We ran SCAN on Cu3ScAl2O6 in C2/m (remark: doubtful: it includes the strain energy of another functional's geometry) and found that its energy of mixing from CuAlO2 and CuScO2 in the R-3m structure is 36.96 meV/atom.